Simulation summary

1. Sr2FeO3Cl (P4/nmm), at 600 K: r2SCAN+U median group velocity of heat-carrying phonons along the direction of lowest thermal conductivity 1.7 km s⁻¹, median heat-carrier lifetime in the least thermally conductive direction 5.7 ps
2. orthorhombic CsSe3YZn (#63), at 600 K: r2SCAN+rVV10 median group velocity of heat-carrying phonons along the direction of lowest thermal conductivity 1.1 km s⁻¹, median heat-carrier lifetime in the least thermally conductive direction 7.0 ps
3. Sr2Ca2Bi2O (I4/mmm), at 300 K: r2SCAN+rVV10 median group velocity of heat-carrying phonons along the direction of lowest thermal conductivity 1.4 km s⁻¹, median heat-carrier lifetime in the least thermally conductive direction 25 ps
4. rhombohedral Ca2NCl (calcium nitride chloride) (#166), at 300 K: r2SCAN meta-GGA median group velocity of heat-carrying phonons along the direction of lowest thermal conductivity 2.3 km s⁻¹, median heat-carrier lifetime in the least thermally conductive direction 6.2 ps